Within optB86b-vdW, Rb (Im-3m) is found to have a unit cell volume (2 atoms) of 169.4 Å³. Sn3Zn3As4 (P-42m) was studied in GGA-PBE, where its unit cell volume equals 265.7 Å³ and its number of atoms in the cell equals 10. Ta4Pd (#87) was studied in HISS, where its unit cell volume (10 atoms) equals 174.0 Å³ and its volume per atom equals 17.40 Å³. HfSn2Se6 (C2/m) was studied in PBE+D3(BJ), where its unit cell volume (Z = 2) equals 456.0 Å³. Within r2SCAN+U, TlNiPO4 (#33) is found to have a unit cell volume (Z = 4) of 406.8 Å³. Within GGA-PBEsol, Pb5S2I6 (#12) is found to have a unit cell volume of 909.2 Å³, a number of formula units Z of 2 and a volume per atom of 34.97 Å³. Within r2SCAN meta-GGA, Na2BeF4 (#14) is found to have a unit cell volume (Z = 4) of 308.8 Å³ and a volume per atom of 11.03 Å³. W was studied in GGA-PBE, where its unit cell volume equals 32.27 Å³, its number of atoms in the cell equals 2 and its volume per atom equals 16.13 Å³. Within r2SCAN meta-GGA, Zn4SSeTe2 (I-42m) is found to have a unit cell volume of 395.1 Å³, a number of atoms in the cell of 16 and a volume per atom of 24.69 Å³. Within HSE06 hybrid DFT, CaY2O4 (Fd-3m) is found to have a unit cell volume of 881.3 Å³, a number of atoms in the cell of 56 and a volume per atom of 15.74 Å³. Ba2SiGeO6 (#4) was studied in GGA-PBEsol, where its unit cell volume equals 325.4 Å³ and its number of formula units Z equals 2. RuCd2 (#140) was studied in PET-OMat-S (machine-learned potential), where its unit cell volume (Z = 4) equals 236.8 Å³. Within r2SCAN meta-GGA, Rb3Pd2O6 (#148) is found to have a unit cell volume (hexagonal axes) of 1175 Å³ and a number of atoms in the cell of 66. CaZn2Ga2 (I4/mmm) was studied in r2SCAN meta-GGA, where its unit cell volume equals 188.0 Å³ and its number of atoms in the cell equals 10. Nb3B2 (#127) was studied in PET-OMat-S (machine-learned potential), where its unit cell volume (Z = 2) equals 128.8 Å³ and its volume per atom equals 12.88 Å³. Within MACE-MPA-0 (machine-learned potential), Pd2NiPtGe2 (P-4m2) is found to have a unit cell volume of 90.19 Å³ and a number of formula units Z of 1.